r²SCAN+rVV10 predicts that K4PtAs2 (space group R-3m, no. 166) has a magnetic moment per atom of 0.00 μB/atom.